Computed values

| formula | symmetry | system | theory | remark | result |
|---|---|---|---|---|---|
| ordered Mg0.5Hg0.25Zn0.25Se | I-42m | electrons as charge carriers | r²SCAN+SOC | - | Seebeck coefficient at 600 K (doping 1e+18 per cm³) -350 μV/K; Seebeck coefficient at 600 K (doping 1e+19 per cm³) -168 μV/K; Seebeck coefficient at 600 K (doping 1e+20 per cm³) -53 μV/K |
| Sr2Cu2ZnO2Se2 | I4/mmm | electrons | HSE06+SOC | - | Seebeck coefficient at 600 K (doping 1e+18 per cm³) -374 μV/K; Seebeck coefficient at 600 K (doping 1e+19 per cm³) -187 μV/K; Seebeck coefficient at 600 K (doping 1e+20 per cm³) -59 μV/K |
| ordered CaTe0.8Se0.2 | Immm | hole carriers | HSE06+SOC | - | Seebeck coefficient at 600 K (doping 1e+18 per cm³) 515 μV/K; Seebeck coefficient at 600 K (doping 1e+19 per cm³) 323 μV/K; Seebeck coefficient at 600 K (doping 1e+20 per cm³) 157 μV/K; Seebeck coefficient at 600 K (doping 1e+21 per cm³) 42 μV/K |
| In2GeSe4 | C2/m | hole carriers | r²SCAN+SOC | The undoped crystal's own electrons and holes change the coefficient by 10 μV/K or more up to 10¹⁹ per cm³ at 600 K and up to 10²⁰ at 900 K, and the second set's often at heavier doping and lower temperature too. Those values, of which some even have their sign reversed, hang on the gap, and on giving electrons and holes the same relaxation time. r2SCAN usually makes a gap too narrow. HSE06 gives these bands a gap of 0.56 eV | Seebeck coefficient at 600 K (doping 1e+18 per cm³) 5 μV/K; Seebeck coefficient at 600 K (doping 1e+19 per cm³) 280 μV/K; Seebeck coefficient at 600 K (doping 1e+20 per cm³) 214 μV/K; Seebeck coefficient at 600 K (doping 1e+21 per cm³) 80 μV/K |
| ordered Mg0.4Zn0.6Se0.2S0.8 | I-4m2 | hole carriers | r²SCAN+SOC | - | Seebeck coefficient at 600 K (doping 1e+18 per cm³) 743 μV/K; Seebeck coefficient at 600 K (doping 1e+19 per cm³) 545 μV/K; Seebeck coefficient at 600 K (doping 1e+20 per cm³) 350 μV/K; Seebeck coefficient at 600 K (doping 1e+21 per cm³) 169 μV/K |
| RhBi2 | P-1 | electrons | HSE06+SOC | - | Seebeck coefficient at 600 K (doping 1e+18 per cm³) 8 μV/K; Seebeck coefficient at 600 K (doping 1e+19 per cm³) 7 μV/K; Seebeck coefficient at 600 K (doping 1e+20 per cm³) 1 μV/K; Seebeck coefficient at 600 K (doping 1e+21 per cm³) -34 μV/K |
| BiInS3 | Pnma | electrons as charge carriers | HSE06+SOC | - | Seebeck coefficient at 600 K (doping 1e+18 per cm³) -520 μV/K; Seebeck coefficient at 600 K (doping 1e+19 per cm³) -324 μV/K; Seebeck coefficient at 600 K (doping 1e+20 per cm³) -145 μV/K; Seebeck coefficient at 600 K (doping 1e+21 per cm³) -39 μV/K |
| Bi2Ge2Te5 | R3m | hole carriers | r²SCAN+SOC | The undoped crystal's own electrons and holes change the coefficient by 10 μV/K or more up to 10¹⁹ per cm³ at 300 K, up to 10²⁰ at 600 K and up to 10²⁰ at 900 K, and the second set's often at heavier doping and lower temperature too. Those values, of which some even have their sign reversed, hang on the overlap, and on giving electrons and holes the same relaxation time. r2SCAN can close a real gap. HSE06 gives these bands no gap | Seebeck coefficient at 600 K (doping 1e+19 per cm³) 2 μV/K; Seebeck coefficient at 600 K (doping 1e+20 per cm³) 35 μV/K; Seebeck coefficient at 600 K (doping 1e+21 per cm³) 30 μV/K |
| ordered Hf0.75Ti0.25O2 | P-1 | hole carriers | HSE06+SOC | - | Seebeck coefficient at 600 K (doping 1e+18 per cm³) 753 μV/K; Seebeck coefficient at 600 K (doping 1e+19 per cm³) 555 μV/K; Seebeck coefficient at 600 K (doping 1e+20 per cm³) 357 μV/K; Seebeck coefficient at 600 K (doping 1e+21 per cm³) 162 μV/K |
| tantalum pentoxide (Ta2O5) | C2/m | hole carriers | HSE06+SOC | - | Seebeck coefficient at 600 K (doping 1e+18 per cm³) 746 μV/K; Seebeck coefficient at 600 K (doping 1e+19 per cm³) 548 μV/K; Seebeck coefficient at 600 K (doping 1e+20 per cm³) 351 μV/K; Seebeck coefficient at 600 K (doping 1e+21 per cm³) 167 μV/K |
| Na6WP4 | P63mc | hole carriers | HSE06+SOC | - | Seebeck coefficient at 600 K (doping 1e+18 per cm³) 766 μV/K; Seebeck coefficient at 600 K (doping 1e+19 per cm³) 568 μV/K; Seebeck coefficient at 600 K (doping 1e+20 per cm³) 370 μV/K; Seebeck coefficient at 600 K (doping 1e+21 per cm³) 175 μV/K |
| Mg2ScNbO6 | R3 | electrons as charge carriers | r²SCAN+SOC | - | Seebeck coefficient at 600 K (doping 1e+18 per cm³) -850 μV/K; Seebeck coefficient at 600 K (doping 1e+19 per cm³) -652 μV/K; Seebeck coefficient at 600 K (doping 1e+20 per cm³) -453 μV/K; Seebeck coefficient at 600 K (doping 1e+21 per cm³) -258 μV/K |